Calculated properties

## Mg2CdTeSe2 (Cmc21)
r2SCAN+rVV10 results
shear modulus: 14.9 GPa
elastic modulus: 40.4 GPa
Poisson ratio: 0.36
density: 4.28 g/cm^3
bulk modulus under hydrostatic loading: 47.3 GPa
universal elastic anisotropy index: 0.20

## trigonal Al$_{4}$N$_{2}$AsSb (P3m1), at p = 10 GPa
MS2 results
computed band-gap energy: 0.00 eV

## trigonal CrNiSb$_{2}$ (P-3m1)
r²SCAN results
L* value: 77
CIELAB a*: 2
b* value: 5
colour coordinate C* (CIELAB): 5

## Co2PtSi2 (P4/mbm)
HSE06 results
computed band-gap energy: 0.00 eV

## triclinic C$_{4}$H$_{5}$N$_{3}$O$_{5}$ (P-1), biaxially strained by +0.75% in the (001) plane
HSE06+D3 results
computed direct band gap: 3.807 eV

## h-BN (P6$_{3}$/mmc), C substitutional on N complexed with a Be substitutional on B (C$_\text{N}$–Be$_\text{B}$)
r²SCAN results
binding energy of the complex ((Be$_\text{B}$-C$_\text{N}$)$^{•}$ from Be$_\text{B}^{×}$ + C$_\text{N}^{•}$, energy cost of separating the pair): 0.33 eV
binding energy of the complex ((Be$_\text{B}$-C$_\text{N}$)$^{×}$ from Be$_\text{B}^{×}$ + C$_\text{N}^{×}$, energy cost of separating the pair): 0.20 eV
binding energy of the complex ((Be$_\text{B}$-C$_\text{N}$)′ from Be$_\text{B}$′ + C$_\text{N}^{×}$, energy cost of separating the pair): -0.76 eV
binding energy of the complex ((Be$_\text{B}$-C$_\text{N}$)′′ from Be$_\text{B}$′ + C$_\text{N}$′, energy cost of separating the pair): -1.86 eV

## tetragonal CaLaS$_{2}$F (P4/nmm)
r2SCAN+SOC results
conduction-band effective mass: 0.46 m_0

## monoclinic Ge$_{7}$S$_{2}$Se$_{2}$Te$_{3}$ (Cm), Sb substitutional on Ge (Sb$_\text{Ge}$) (site 6 of 7), sublattice concentration 1/28
LDA results
remark: doubtful: it includes the strain energy of another functional's geometry
substitution energy E$_{sub}$: 0.88 eV

## monoclinic CsGdBeF$_{6}$ (P2$_{1}$/m)
r²SCAN results
avg. Bader charge (Cs): 0.93 e
avg. Bader charge (Gd): 2.38 e
avg. Bader charge (Be): 1.78 e
avg. Bader charge (F): -0.85 e

## tetragonal Zr$_{3}$Sb (I-4)
r²SCAN results
density: 7.08 g/cm^3
formation energy with respect to competing phases: -18 meV/atom
cohesive energy of the solid: 5.48 eV atom⁻¹
DOS at the Fermi level: 0.60 per eV per atom

## orthorhombic Pd$_{3}$Cu$_{3}$Al$_{2}$ (Pmmm)
r²SCAN results
stiffness coefficient c$_{44}$: 90.1 GPa
stiffness coefficient c$_{55}$: 92.9 GPa
stiffness coefficient c$_{66}$: 95.0 GPa

## C16H13IN2O (P-1)
HSE06 results
computed band-gap energy: 4.09 eV

## rhombohedral NaLiCd$_{2}$F$_{6}$ (R3)
r²SCAN results
E above hull: 45 meV/atom
cohesive energy of the solid: 3.68 eV atom⁻¹
density: 4.72 g/cm^3

## orthorhombic Ni$_{5}$ZnAl$_{2}$(041) slab (Pbam), ISPIN = 1
r2SCAN+rVV10 results
E$_{surf}$: 2.28 J/m²

## hexagonal InNi$_{5}$ (P-62m)
SevenNet-0 (machine-learned potential) results
lowest optical phonon frequency at Γ (imaginary shown as negative): 124.0 1/cm

## Li4HgN2 (R-3m)
PET-OMAD-S (machine-learned potential) results
lowest optical phonon frequency at Γ (imaginary shown as negative): 159.6 1/cm
lattice thermal conductivity (κ$_{xx}$ + κ$_{yy}$ + κ$_{zz}$)/3 at 300 K: 5.263 W m-1 K-1
phonon thermal conductivity perpendicular to the c-axis at 300 K: 4.325 W m-1 K-1
lattice thermal conductivity parallel to c (300 K): 7.138 W m-1 K-1
orientation-averaged phonon thermal conductivity at 300 K for isotopically pure material: 5.317 W m-1 K-1